Computed values

Formula	Space group	Method	Result
orthorhombic SrSn2Se3	Immm	r²SCAN	volume of the conventional unit cell 345.1 Å³; number of atoms in the cell 12
CoPSe	P213	r²SCAN	volume of the conventional unit cell 174.1 Å³; number of formula units Z 4; volume per atom 14.51 Å³
monoclinic KCuH2O2	Pm	GGA-PBEsol	volume of the conventional unit cell (Z = 1) 69.45 Å³
TiCl4	I-42m	PET-OMAD-S+D3(BJ) (machine-learned potential)	volume of the conventional unit cell (10 atoms) 270.1 Å³; volume per atom 27.01 Å³
tetragonal MgHgSe2	P-4m2	TM	volume of the conventional unit cell 109.9 Å³; number of atoms in the cell 4
Cu2InAlO4	P-3m1	r²SCAN	volume of the conventional unit cell 94.31 Å³; number of formula units Z 1; volume per atom 11.79 Å³
monoclinic Hf2Zr3VN6	C2	MACE-MPA-0 (machine-learned potential)	volume of the conventional unit cell 278.1 Å³; number of formula units Z 2
tetragonal Ca2NiN2	I4/mmm	r²SCAN	volume of the conventional unit cell (Z = 2) 152.8 Å³